Calculated properties

MACE-MPA-0 (machine-learned potential) run on BGe2P in I-42d finished: unit-cell volume (16 atoms) = 268.2 Å³
PBEsol run on Ba4CaTe5 in R-3m finished: unit-cell volume (hexagonal axes) = 1186 Å³, number of atoms in the cell = 30
rVV10 run on monoclinic W3NbS8 in C2/m finished: unit-cell volume (24 atoms) = 453.3 Å³
LDA run on orthorhombic WNbTaSi6 in Fmm2 finished: unit-cell volume = 498.6 Å³, number of atoms in the cell = 36